Cs3F6Nb2O6Ta (#7) | r2SCAN, for one domain at 0 K | abs(d33): 12.4 pC/N